Calculated properties

Substitutional Sc on the Al site (Sc_Al) in amorphous Al40O60 (at.%) (site-to-site average) was studied in HSE06 hybrid DFT (remark: this method missed its lab check; a learned potential made the glass), where its vertical defect level above E_v, charge state -1 to 0 equals 3.96 eV and its vertical CTL (-1 → 0) depth from the CBM equals 1.50 eV. Within HSE06 hybrid DFT, substitutional Mo on the Hf site (Mo_Hf) in amorphous Hf16.67Si16.67O66.67 (at.%) (site-to-site average) (remark: this method missed its lab check; a learned potential made the glass) is found to have a vertical defect level above E_v, charge state +2 to +1 of 3.38 eV, a vertical CTL (+2 → +1) depth from the CBM of 2.56 eV, a vertical defect level above E_v, charge state +1 to +2 of 0.64 eV, a vertical CTL (+1 → +2) depth from the CBM of 5.30 eV, a vertical defect level above E_v, charge state +1 to 0 of 4.29 eV and a vertical CTL (+1 → 0) depth from the CBM of 1.65 eV. Substitutional Sr on the Zr site (Sr_Zr) in amorphous Zr33.33O66.67 (at.%) (site-to-site average) was studied in HSE06 hybrid DFT (remark: this method missed its lab check; a learned potential made the glass; only 3 of 6 sites gave a value), where its vertical defect level above E_v, charge state -1 to -2 equals 3.26 eV and its vertical CTL (-1 → -2) depth from the CBM equals 2.02 eV. Within HSE06 hybrid DFT, substitutional Si on the Hf site (Si_Hf) in amorphous La18.18Hf18.18O63.64 (at.%) (site-to-site average) (remark: this method missed its lab check; a learned potential made the glass; only 1 of 6 sites gave a value) is found to have a vertical defect level above E_v, charge state -1 to 0 of 2.98 eV and a vertical CTL (-1 → 0) depth from the CBM of 2.39 eV.